Computed values

According to vdW-DF-cx, AlBAs2 [R3m] has a unit cell volume (hexagonal axes, 12 atoms) of 220.8 Å³. According to DFT-r2SCAN, monoclinic Lu$_{3}$La$_{3}$Se$_{7}$S$_{2}$ [P2$_{1}$/m] has a volume of the unit cell (Z = 2) of 793.2 Å³. At the r2SCAN+D3(BJ) level, orthorhombic LaSO [Cmce] shows a unit-cell volume of 463.4 Å³ and a number of formula units Z of 8. According to SCAN, hexagonal BaSbSi [P-6m2] has a unit cell volume (3 atoms) of 96.09 Å³. According to rev-vdW-DF2, tetragonal CHN [I4mm] has a conventional cell volume (6 atoms) of 77.60 Å³. According to DFT-PBEsol, ZnSnTeO6 [P312] has a cell volume V (Z = 1) of 105.6 Å³. At the WC level, tetragonal hafnium oxide (HfO$_{2}$) [P4$_{2}$/nmc] shows a unit cell volume (6 atoms) of 65.33 Å³ and a volume per atom of 10.89 Å³. At the DFT-r2SCAN level, orthorhombic Ta$_{3}$YO$_{9}$ [Pmc2$_{1}$] shows a unit cell volume of 685.4 Å³ and a number of atoms in the cell of 52. According to mBEEF, hexagonal Al$_{3}$NiCoIrZr$_{3}$ [P-6] has a unit cell volume (9 atoms) of 143.8 Å³ and a volume per atom of 15.98 Å³. At the DFT-r2SCAN level, trigonal CuLiIBr [P3m1] shows a conventional cell volume of 106.9 Å³ and a number of formula units Z of 1. At the r2SCAN+U level, CrMoF6 [P21/c] shows a volume of the conventional unit cell (Z = 2) of 204.8 Å³ and a volume per atom of 12.80 Å³. According to DFT-HSE06, rhombohedral Cd$_{3}$Hg$_{2}$S$_{4}$Se [R3m] has a conventional cell volume (hexagonal axes) of 790.9 Å³ and a number of formula units Z of 3. At the WC level, monoclinic Zr$_{4}$Ti$_{2}$B$_{3}$C [C2] shows a cell volume (20 atoms) of 300.9 Å³. According to DFT-PBEsol, fcc cobalt has a volume of the conventional unit cell of 41.50 Å³, a number of atoms in the cell of 4 and a volume per atom of 10.37 Å³. According to DFT (LDA), 4H-zinc sulfide [P6$_{3}$mc] has a volume of the unit cell of 151.5 Å³ and a number of atoms in the cell of 8. At the GFN1-xTB (tight binding) level, tetragonal In$_{4}$SbAsP$_{2}$ [P-42m] shows a volume of the conventional unit cell (8 atoms) of 229.2 Å³. At the MS2 level, orthorhombic HgCdSSe [Pmm2] shows a cell volume of 109.3 Å³ and a number of formula units Z of 1. At the MACE-MPA-0 (machine-learned potential) level, trigonal copper gallium oxide (CuGaO$_{2}$) [P3m1] shows a cell volume (4 atoms) of 50.66 Å³ and a volume per atom of 12.67 Å³. At the r2SCAN+rVV10 level, orthorhombic AgYbRaSe$_{3}$ [Cmcm] shows a unit cell volume of 655.4 Å³ and a number of formula units Z of 4. At the revPBE level, Rb4Ge(P2S6)2 [C2/c] (remark: it relaxed far from the starting structure) shows a volume of the conventional unit cell of 3015 Å³ and a number of formula units Z of 4. At the DFT-r2SCAN level, Sr2SnBiP2 [P4mm] shows a volume of the unit cell (6 atoms) of 177.8 Å³. At the DFT-PBEsol level, triclinic silica (SiO$_{2}$) [P1] shows a volume of the unit cell (12 atoms) of 207.1 Å³. At the DFT-r2SCAN level, rhombohedral GaPtMg$_{2}$O$_{6}$ [R3] shows a volume of the unit cell (hexagonal axes) of 306.0 Å³ and a number of formula units Z of 3. According to r2SCAN+rVV10, monoclinic U$_{2}$LaK$_{3}$S$_{6}$ [C2/m] has a unit cell volume of 661.7 Å³ and a number of formula units Z of 2. According to DFT-r2SCAN, tetragonal Ir$_{6}$NiFe [P4/mmm] has a unit cell volume (Z = 1) of 109.1 Å³. According to MS2, SnS2 [I-42d] has a cell volume V (12 atoms) of 347.4 Å³. At the AM05 level, wurtzite BeS [P63mc] shows a volume of the unit cell (Z = 2) of 56.90 Å³. At the DFT-r2SCAN level, trigonal AuPd$_{2}$Te$_{6}$ [P-31m] shows a conventional cell volume of 228.4 Å³, a number of formula units Z of 1 and a volume per atom of 25.38 Å³. According to DFT-r2SCAN, orthorhombic Tc$_{2}$PrSrO$_{5}$N [I222] has a conventional cell volume of 247.2 Å³ and a number of formula units Z of 2. According to r2SCAN+U+rVV10, monoclinic cupric oxide (CuO) [P2$_{1}$/c] has a cell volume V of 408.0 Å³ and a number of atoms in the cell of 40. According to DFT-r2SCAN, orthorhombic Cu$_{7}$Si [Immm] has a unit cell volume of 184.1 Å³ and a number of formula units Z of 2. According to DFT-PBEsol, tetragonal In$_{3}$AuZr$_{4}$ [P4/mmm] has a unit cell volume (Z = 1) of 165.0 Å³.